Computed values

We ran PBEsol on rosiaite (lead metaantimonate) ((0001)-plane biaxial strain: +2%) and found that its lowest q = 0 optical phonon frequency ν_opt (minus sign if imaginary) is 71.92 1/cm, its average lattice thermal conductivity at room temperature is 4.721 W/mK, its in-plane (⊥ c) lattice thermal conductivity at room temperature is 6.085 W/mK, its lattice thermal conductivity in the c direction at room temperature is 1.994 W/mK and its isotropic average of the lattice thermal conductivity tensor at room temperature in the absence of isotopic disorder is 4.743 W/mK.
When Li₄PdPt₃H₄ (P4/mmm, no. 123) is calculated with r2SCAN, the room-temperature resistivity is 3 μΩ-cm.
When AgP8I (P-1) is calculated with r2SCAN, the heavier-carrier mean m* is 0.57 m0.
We ran HSEsol on KZnInAs₂ (I-4m2, no. 119) and found that its total magnetic moment per atom is 0.0 μB/atom.